First-principles data

With r2SCAN+rVV10, we obtain for Rb2AgU3S8 (Cm) a hull distance of 61 meV per atom, an E_coh per atom of 4.90 eV atom⁻¹, a D_calc of 4.88 g/cc and a formation energy with SOC of -1.520 eV atom⁻¹.

Calculations on CaRh6SiSb3 (P-6m2) with r2SCAN yield a mean interband ε″ (800–2500 nm) of 27.

Calculations on V2Sb (I4/mmm) with r2SCAN yield an antiferromagnetic transition temperature of 884 K, a T_ord (mean field) of 1630 K, a Weiss constant θ of -2140 K and a bandwidth of spin-wave excitations of 618 meV.

With r2SCAN+rVV10 with HSE06 band edges, we obtain for the cadmium oxide (100)/scandium niobate (11-1) heterointerface a valence band lineup (film measured from the substrate) of 0.603 eV and a conduction band lineup (film measured from the substrate) of -3.66 eV.

With r2SCAN, with independent particles, we obtain for TaPt2 (Cmcm) (gap: HSE06, wavelength: 365, period: 100, width: 30, height: 150) a Re(ñ) of the film at 365 nm of 4.71 and a film k at 365 nm of 3.24.

With r2SCAN, we obtain for LaPd2Al (R-3m) an elastic tensor component C11 of 150 GPa, an elastic tensor component C12 of 71.0 GPa, an elastic tensor component C13 of 66.8 GPa, an elastic tensor component C33 of 111 GPa, an elastic tensor component C44 of 23.8 GPa and an elastic tensor component C14 of -4.8 GPa.

Calculations on Cs2In2(Te4O10)(TeO3)2 (P-1) with r2SCAN yield a me* at 2° from a of 1.5 m0, an electron effective mass at 4° from the normal to the ac plane of 9.3 m0 and an electron effective mass along a direction 4° from [001] of 24 m0.

With r2SCAN, we obtain for Nb5Ni3 (P4/mmm) a D_calc of 8.846 g/cc, a mean nearest-neighbour distance of 2.694 angstrom, a unit-cell edge length a of 2.740 angstrom, a c-axis length of 16.02 angstrom and a mean radius of the first coordination shell around the niobium site of 2.911 angstrom.